crystal  symmetry  theory  minimum O–neighbor distance d_min [Å]
F₂O  Pnma  r²SCAN+D3(BJ)  1.416